When KGeF5 in P2_12_12_1, #19 is calculated with r²SCAN, the enthalpy of formation is -2.87 eV atom⁻¹.

When ZnPdCl5 in I-4, #82 is calculated with GGA-PBE, the enthalpy of formation is -0.70 eV atom⁻¹.